crystal, symmetry, functional, result
MgB4, "Pnma, orthorhombic", optB88-vdW, volume of the conventional unit cell 178.6 Å³; number of formula units Z 4; volume per atom 8.930 Å³
ZrFeRhGa, "F-43m, cubic", MACE-MPA-0 (machine-learned potential), unit-cell volume 241.1 Å³; number of formula units Z 4
Os4Cd3Si3, "C2/m, monoclinic", DFT (LDA), unit cell volume (Z = 2) 292.4 Å³
4H-ZnS, P63mc, PET-MAD-S 1.6 (machine-learned potential), unit cell volume (Z = 4) 156.7 Å³
V2CGe, P63/mmc, r²SCAN+D3(BJ)-ATM, volume of the conventional unit cell (8 atoms) 92.98 Å³; volume per atom 11.62 Å³
Li3Pb, "Fm-3m, cubic", PBE+D3, cell volume V (16 atoms) 283.8 Å³
Sr3Al2Ge2, Immm, DFT-r2SCAN, conventional cell volume (Z = 2) 396.8 Å³
AlV3Mo6S18, "P6_3/mmc, hexagonal", DFT-r2SCAN, unit cell volume 989.0 Å³; number of formula units Z 2; volume per atom 17.66 Å³